When TiNb2Ga4 in I4/mmm is calculated with DFT-PBEsol, the B$_0$ is 141 GPa.
When B$_3$InN$_2$P$_2$ in Pmm2 is calculated with RPA@r²SCAN, the formation energy is 0.06 eV per atom.
When lanthanum nickel germanide (La$_2$NiGe$_3$) in P6/mmm is calculated with DFT (r2SCAN), the shear modulus G is 60.0 GPa, the Young's modulus E is 146 GPa, the Poisson's ratio (μ) is 0.22, the ρ is 6.90 g/cm³, the bulk modulus under hydrostatic loading is 85.8 GPa and the universal anisotropy index (5G_V/G$_R$ + K$_V$/K$_R$ − 6) is 0.10.
We ran PBE0 on ErReO5 in I-4 (remark: 4f levels left out) and found that its theoretical energy band gap is 5.11 eV.
We ran r²SCAN+U on Cs₃CeF₆ in Fm3̄m, No. 225 (remark: has imaginary modes; without LO-TO splitting) and found that its top zone-centre optical mode is 472 cm-1.
When C7H8N2O in P21 is calculated with r²SCAN+rVV10, the energy above the convex hull is 128 meV atom⁻¹, the cohesive energy is 4.94 eV per atom and the ρ is 1.41 g/cm³.
We ran DFT (r2SCAN) on Ba$_2$Pt$_4$GaSn$_3$ intermetallic in P$\bar{4}$m2 and found that its electric field gradient V$_{zz}$ at Ba is -1.22 ×10²¹ V/m², its absolute value of eQV_zz/h at the barium nucleus is 6.95 MHz, its highest nuclear quadrupole resonance frequency of barium is 3.49 MHz, its electric field gradient V$_{zz}$ at Ga is 0.39 ×10²¹ V/m² and its EFG asymmetry parameter η at the Ga site is 0.00.
When La2TiCuAs2O2 in P-4m2 is calculated with DFT (r2SCAN), the number of 3d electrons per copper atom in filled states is 9.7, the occupied Cu 3d band center relative to the Fermi level is -3.57 eV, the number of 4s electrons per arsenic atom in filled states is 1.6, the occupied As 4s band center relative to the Fermi level is -11.63 eV, the number of 4p electrons per arsenic atom in filled states is 4.0 and the occupied As 4p band center relative to the Fermi level is -3.53 eV.
When AsTe2 in C2/m is calculated with vdW-DF-cx (remark: doubtful: it includes the strain energy of another functional's geometry), the formation energy is 0.08 eV per atom.
We ran r²SCAN shifted to the HSE06 gap on strontium thorium vanadium oxide (SrThV$_2$O$_8$) in I$\bar{4}$m2 and found that its long-wavelength limit of the optical refractive index n$_∞$ is 2.00, its electronic dielectric constant is 3.99, its real refractive index (589 nm) is 2.05, its optical birefringence (λ → ∞) is 0.165, its refractive-index anisotropy at 589 nm is 0.179 and its Abbe number is 27.
We ran DFT (r2SCAN) on TiCrAl$_6$ intermetallic in P4/mmm and found that its shear modulus G is 80.0 GPa, its Young's modulus E is 193 GPa, its Poisson's ratio (μ) is 0.21, its ρ is 3.57 g/cm³, its bulk modulus under hydrostatic loading is 110 GPa and its universal anisotropy index (5G_V/G$_R$ + K$_V$/K$_R$ − 6) is 0.08.
When wollastonite-type calcium metagermanate is calculated with DFT (r2SCAN), the elongation of the equilibrium crystal shape is 1.062, the degree of flatness of the equilibrium particle shape is 1.59, the fraction of the Wulff shape covered by the predominant {hkl} family is 29 %, the area-averaged γ of the equilibrium crystal shape (ECS) is 0.90 J m⁻², the formation energy of a 5 nm nanoparticle is -2.412 eV per atom and the Wadell sphericity of the Wulff polyhedron is 0.87.
We ran AM05 on CaY2Pt3 in P4/mmm and found that its mean atomic volume is 20.7 Å³/atom.
When a film of antifluorite Be$_2$C(111) on rhombohedral RbYS$_2$(0001) is calculated with r²SCAN+rVV10 with HSE06 band edges, the VBM of Be$_2$C relative to RbYS$_2$ is -1.35 eV and the CBM of Be$_2$C relative to RbYS$_2$ is -2.66 eV.
When cesium rubidium hydride (CsRb$_5$H$_6$) in C2/m is calculated with r²SCAN+rVV10, the energy above the convex hull is 5 meV atom⁻¹, the cohesive energy is 1.86 eV per atom and the ρ is 2.89 g/cm³.
We ran r²SCAN with HSE06 band edges on Al on Mg's site in ilmenite-type MgSnO3 in R-3 (in the growth that favours it most) (remark: further charges may be stable) and found that its formation energy for E$_F$ in the middle of the band gap is -0.30 eV.